DFT results

r²SCAN predicts that Tm7IrS5 (Cmc21) has a volume of the unit cell (52 atoms) of 1102 Å³.
r2SCAN+rVV10 predicts that Na2MgIn2S5 (R3m) has a cell volume V (hexagonal axes, Z = 6) of 1218 Å³.
r²SCAN predicts that LiHfNO (P-6m2) has a unit cell volume (Z = 1) of 47.07 Å³ and a volume per atom of 11.77 Å³.
GGA-PBEsol gives Cu2HgGeTe4 (Fmm2) a volume of the conventional unit cell of 896.9 Å³ and a number of atoms in the cell of 32.
r2SCAN+rVV10 predicts that HgCd2BeTe4 (P2_1) has a conventional cell volume of 2482 Å³ and a number of atoms in the cell of 80.
GGA-PBEsol predicts that Mo2CoPt2CuAl2 (P-4m2) has a conventional cell volume of 112.6 Å³, a number of atoms in the cell of 8 and a volume per atom of 14.08 Å³.
GGA-PBEsol predicts that CsCrF4 (P-62m) has a conventional cell volume of 305.5 Å³ and a number of formula units Z of 3.
optB86b-vdW gives half-Heusler ErPdBi a volume of the unit cell of 291.5 Å³ and a number of atoms in the cell of 12.
r²SCAN predicts that Co2RhAl4 (R-3m) has a cell volume V (hexagonal axes, Z = 3) of 279.2 Å³.
vdW-DF2 gives LaYCu2Si2 (P-3m1) a unit cell volume of 128.4 Å³ and a number of atoms in the cell of 6.
PBEsol+SOC predicts that tetragonal LaOF has a unit cell volume of 93.29 Å³, a number of atoms in the cell of 6 and a volume per atom of 15.55 Å³.
r²SCAN gives YbZnSi (P6_3/mmc) a volume of the conventional unit cell (Z = 2) of 116.6 Å³ and a volume per atom of 19.44 Å³.